{"compound": "Ca₂Ir₂InSn₃ (0 0 1) surface", "space_group": "Cm", "system": "top layer Sn, then CaIr and Sn", "method": "r2SCAN", "work function [eV]": 4.15}